Computed values

Compound & Symmetry & Theory & Result \\
\hline
MgLa₂CrO₆ & R3̄ & MACE-MPA-0 (machine-learned potential) & cell volume (hexagonal axes, Z = 3) 364.1 Å³ \\
Mg3ZnS4 & P-43m & DFT-r2SCAN & cell volume (8 atoms) 175.0 Å³ \\
NiAs-type PtSn & - & PW91 & cell volume 84.25 Å³; number of formula units Z 2 \\
Be₂AlPN₄ & Pmn2₁ & DFT-r2SCAN & cell volume (Z = 2) 134.2 Å³ \\
calcite-type GaBO₃ & R3̄c & PET-OMAD-S (machine-learned potential) & cell volume (hexagonal axes) 258.4 Å³; number of atoms in the cell 30 \\
La₂WO₆ & P2₁2₁2₁ & SevenNet-0 (machine-learned potential) & cell volume (36 atoms) 551.3 Å³ \\
Mn2FeAl & F-43m & DFT-r2SCAN & cell volume 213.9 Å³; number of formula units Z 4 \\
Ga₂InNAs₂ & Imm2 & DFT-r2SCAN & cell volume (12 atoms) 239.1 Å³ \\